First-principles data

r²SCAN predicts that intermetallic Ag₂PtIn (space group P4/mmm) has a calculated band gap of 0.00 eV. r2SCAN with spin–orbit coupling gives electrons in Ge2TeSe (space group R3m) (remark: The undoped crystal's own electrons and holes change the coefficient by 10 μV/K or more up to 10¹⁸ per cm³ at 300 K, up to 10¹⁹ at 600 K and up to 10²⁰ at 900 K, and the second set's often at heavier doping and lower temperature too. Those values hang on the gap, and on giving electrons and holes the same relaxation time. r2SCAN usually makes a gap too narrow. HSE06 gives these bands a gap of 0.30 eV) a Seebeck coefficient at 300 K (doping 1e+18 per cm³) of -254 μV/K, a Seebeck coefficient at 300 K (doping 1e+19 per cm³) of -271 μV/K, a Seebeck coefficient at 300 K (doping 1e+20 per cm³) of -112 μV/K and a Seebeck coefficient at 300 K (doping 1e+21 per cm³) of -31 μV/K. r2SCAN+rVV10 gives strontium bismuth antimonide (Sr₅Bi₂Sb₂) (space group Cmce) an energy of formation of -1.17 eV/atom. r²SCAN gives a (010)-oriented surface of yttrium germanide (YGe₂) (space group Cmmm) (outermost layer Ge, subsurface Y, Ge and Ge) a surface energy of 0.67 J/m2. r2SCAN+rVV10 and r2SCAN gives barium strontium magnesium phosphide (BaSrMgP₂) (space group Cmc2₁) a strongest infrared line of 230 cm-1, a strongest infrared line's intensity of 451 km/mol, a total infrared intensity of 2572 km/mol and a highest polar longitudinal frequency of 357 cm-1. r²SCAN gives intermetallic Zr₄IrZn (space group I422) an electrons per atom (filled shells, Zr 4d) of 3.1, a band centre from the Fermi level (filled shells, Zr 4d) of -1.45 eV, an electrons per atom (filled shells, Ir 5d) of 8.0, a band centre from the Fermi level (filled shells, Ir 5d) of -3.25 eV, an electrons per atom (filled shells, Zn 3d) of 9.9 and a band centre from the Fermi level (filled shells, Zn 3d) of -7.36 eV. r²SCAN predicts that Ti16C5N3 (space group Cm) has an electrons per atom (filled shells, Ti 3d) of 2.8, a band centre from the Fermi level (filled shells, Ti 3d) of -2.11 eV, an electrons per atom (filled shells, C 2p) of 3.4, a band centre from the Fermi level (filled shells, C 2p) of -3.67 eV, an electrons per atom (filled shells, N 2p) of 4.1 and a band centre from the Fermi level (filled shells, N 2p) of -5.42 eV. PET-OMAD-S (machine-learned potential) predicts that Ge₃S₂SeY₆ (space group C2/m) has an energy of formation of -1.53 eV/atom. r2SCAN+rVV10 predicts that NaCaBeCl5 (space group C2/c) has a distance to the next valence band of 0.00 eV. r²SCAN gives intermetallic Mg₄Pd₇Ga₆ (space group Im-3m) a nearest neighbours (Pd–Ga) of 2.54 Å and a nearest neighbours (Mg–Pd) of 2.89 Å. r²SCAN gives indium gallium nitride (In₈Ga₃N₁₁) (space group P2₁) an electronic permittivity by r2SCAN of 7.70. r²SCAN predicts that hafnium tin germanide (Hf₅SnGe₂) (space group I4/mcm) has a states at the Fermi level of 0.82 per eV per atom. r2SCAN with HSE06 band edges gives antisite sodium on the lithium sublattice in Li₃NaO₄Si (space group I4₁/a) (at (0.03, 0.09, 0.56), Wyckoff 16f) a unpaired electrons (charge +1) of 1 and a unpaired electrons (charge 0) of 0.00. r2SCAN+U+rVV10 predicts that AgCu2PdCl8 (space group P2/m) has an electrons per atom (filled shells, Cl 3p) of 5.4 and a band centre from the valence band top (filled shells, Cl 3p) of -3.04 eV. r²SCAN gives intermetallic ScFeZn₄ (space group F-43m) a volume of 14.8 Å³/atom. GGA-PBEsol gives farringtonite Mg₃O₈P₂ an energy of formation of -2.69 eV/atom. As measured, Mg3O8P2 (P21/c) has a formation enthalpy of -3780.7 kJ/mol (farringtonite, 298 K). r²SCAN gives intermetallic Mg₈NiZn₂ (space group C2/m) a mean Bader charge (Mg) of 1.36 e, a mean Bader charge (Ni) of -4.50 e and a mean Bader charge (Zn) of -3.20 e. HSE06 with spin–orbit coupling predicts that the InAsP (93.75% P)–InAlAs (87.5% In) heterointerface on a (110) InAs₀.₀₆₂₅P₀.₉₃₇₅ substrate has an electron barrier from the first layer into the second of -0.192 eV, a hole barrier from the first layer into the second of -0.490 eV, a calculated first layer's gap of 1.304 eV and a calculated second layer's gap of 0.622 eV. r2SCAN+U predicts that bismuth copper ruthenium oxide (Bi₂CuRuO₆) (space group P2₁/c) has an electrons per atom (filled shells, Bi 6s) of 1.8, a band centre from the valence band top (filled shells, Bi 6s) of -9.25 eV, an electrons per atom (filled shells, Bi 6p) of 1.3, a band centre from the valence band top (filled shells, Bi 6p) of -4.96 eV, an electrons per atom (filled shells, Cu 3d) of 9.7 and a band centre from the valence band top (filled shells, Cu 3d) of -1.74 eV. HSE12s predicts that a (11-20)-oriented surface of cadmium sulfide (CdS) (space group R3m) (8.2-Å-thick slab) has a surface electron affinity of 3.90 eV. Experiment gives CdS (P63mc) a surface electron affinity of 4.5 eV (n-type). HSE06 with spin–orbit coupling predicts that Al0.0625Ga0.9375N/In0.375Al0.625N on ZnO(0001) (remark: this method failed a lab check: barrier for holes) has a hole barrier from the first layer into the second of 0.0343 eV. r²SCAN gives intermetallic MgNi₄Al₈ (space group I4/mmm) a quadrupole coupling size (Ni) of 12.2 MHz and a highest NQR line (Ni) of 6.13 MHz. r²SCAN gives Pd2CuP (space group Pnma) a field gradient Vzz (Cu) of 2.08 ×10²¹ V/m², a field gradient's asymmetry (Cu) of 0.77, a quadrupole coupling size (Cu) of 11.1 MHz, a highest NQR line (Cu) of 6.06 MHz, a field gradient Vzz (P) of 1.34 ×10²¹ V/m² and a field gradient's asymmetry (P) of 0.57. r²SCAN predicts that LaRh6Sn3Si (space group P-6m2) has a mean Bader basin volume (La) of 21.1 Å³, a mean Bader basin volume (Rh) of 17.9 Å³, a mean Bader basin volume (Sn) of 17.8 Å³ and a mean Bader basin volume (Si) of 9.8 Å³.